With r2SCAN + SOC, we obtain for As2Te2S [R-3m, rhombohedral] (remark: The undoped crystal's own electrons and holes change the coefficient by 10 μV/K or more up to 10¹⁸ per cm³ at 600 K and up to 10¹⁹ at 900 K, and the second set's often at heavier doping and lower temperature too. Those values hang on the gap, and on giving electrons and holes the same relaxation time. r2SCAN usually makes a gap too narrow. HSE06 gives these bands a gap of 0.81 eV) a undoped Seebeck coefficient with scattering by density of states (600 K) of -456 μV/K and a undoped Seebeck coefficient with scattering by density of states (900 K) of -296 μV/K.
Calculations on the H interstitial neighboring Ge replacing Si (H_i–Ge_Si) in 4H-SiC with r2SCAN yield a binding energy (positive if they attract) (Ge_Si(0) + H_i(+1) → Ge_Si–H_i(+1)) of 0.02 eV and a binding energy (positive if they attract) (Ge_Si(0) + H_i(-1) → Ge_Si–H_i(-1)) of -0.03 eV.